formula; space group; method; result
tetragonal Al1 Ga2 La1 Zn1; No. 119; r²SCAN; "quadrupole coupling size (Zn) 9.70 MHz; highest NQR line (Zn) 2.91 MHz; field gradient Vzz (Ga) 2.01 ×10²¹ V/m²; field gradient's asymmetry (Ga) 0.44; quadrupole coupling size (Ga) 8.31 MHz; highest NQR line (Ga) 4.28 MHz"
trigonal Bi1 Ge1 O6 Ti1; No. 163; r²SCAN; "quadrupole coupling size (Ti) 18.3 MHz; highest NQR line (Ti) 3.93 MHz; field gradient Vzz (Ge) 1.17 ×10²¹ V/m²; field gradient's asymmetry (Ge) 0.00; quadrupole coupling size (Ge) 5.54 MHz; highest NQR line (Ge) 0.923 MHz"
Ti4Ta2Nb2W; P-1; r²SCAN; "quadrupole coupling size (Nb) 27.7 MHz; highest NQR line (Nb) 4.59 MHz; field gradient Vzz (W) -9.69 ×10²¹ V/m²; field gradient's asymmetry (W) 0.60"
SrAgSBr; R-3m; r²SCAN+rVV10; "quadrupole coupling size (Br) 0.435 MHz; highest NQR line (Br) 0.217 MHz"
skutterudite CoSb3; -; r²SCAN; "quadrupole coupling size (Sb) 226 MHz; highest NQR line (Sb) 63.4 MHz"
ScZrPd; Cmcm; r²SCAN; "quadrupole coupling size (Zr) 35.2 MHz; highest NQR line (Zr) 10.3 MHz; field gradient Vzz (Pd) 3.71 ×10²¹ V/m²; field gradient's asymmetry (Pd) 0.54; quadrupole coupling size (Pd) 59.1 MHz; highest NQR line (Pd) 16.9 MHz"
rhombohedral La2 N6 P2 Ti1; No. 166; r²SCAN; "quadrupole coupling size (N) 0.697 MHz; highest NQR line (N) 0.573 MHz"
tetragonal Co1 Ni9 Zn2; No. 123; r²SCAN; "quadrupole coupling size (Zn) 0.579 MHz; highest NQR line (Zn) 0.174 MHz"
NbCoRh; Ima2; r²SCAN; "quadrupole coupling size (Co) 21.2 MHz; highest NQR line (Co) 4.52 MHz; field gradient Vzz (Rh) 8.20 ×10²¹ V/m²; field gradient's asymmetry (Rh) 0.14"
rhombohedral Ba3 Na1 S6 U1; No. 167; r²SCAN+rVV10; "quadrupole coupling size (Ba) 35.3 MHz; highest NQR line (Ba) 19.1 MHz; field gradient Vzz (S) -0.85 ×10²¹ V/m²; field gradient's asymmetry (S) 0.95; quadrupole coupling size (S) 1.42 MHz; highest NQR line (S) 0.813 MHz"
hexagonal S1 Se1 Sn1; No. 186; r²SCAN+rVV10; "quadrupole coupling size (S) 9.97 MHz; highest NQR line (S) 4.98 MHz"
orthorhombic Mg2 Ni2 Zn1; No. 71; r²SCAN; "quadrupole coupling size (Ni) 16.0 MHz; highest NQR line (Ni) 8.02 MHz; field gradient Vzz (Zn) 8.01 ×10²¹ V/m²; field gradient's asymmetry (Zn) 0.88; quadrupole coupling size (Zn) 23.6 MHz; highest NQR line (Zn) 6.38 MHz"
orthorhombic Cu1 Pu1 S4 Zr1; No. 74; r²SCAN; "quadrupole coupling size (Zr) 16.5 MHz; highest NQR line (Zr) 4.56 MHz"
tetragonal Ge1 P1 Ru2 Sr1; No. 107; r²SCAN; "quadrupole coupling size (Ru) 57.1 MHz; highest NQR line (Ru) 17.0 MHz; field gradient Vzz (Ge) 8.45 ×10²¹ V/m²; field gradient's asymmetry (Ge) 0.00; quadrupole coupling size (Ge) 40.1 MHz; highest NQR line (Ge) 6.68 MHz"
ZrMnRu2; P4/mmm; r²SCAN; "quadrupole coupling size (Mn) 0.768 MHz; highest NQR line (Mn) 0.230 MHz; field gradient Vzz (Ru) -4.89 ×10²¹ V/m²; field gradient's asymmetry (Ru) 0.28; quadrupole coupling size (Ru) 54.4 MHz; highest NQR line (Ru) 16.1 MHz"
monoclinic Cu1 La1 Ni3 Zn1; No. 10; r²SCAN; "quadrupole coupling size (Cu) 29.0 MHz; highest NQR line (Cu) 15.4 MHz; field gradient Vzz (Zn) 6.76 ×10²¹ V/m²; field gradient's asymmetry (Zn) 0.69; quadrupole coupling size (Zn) 19.9 MHz; highest NQR line (Zn) 5.55 MHz"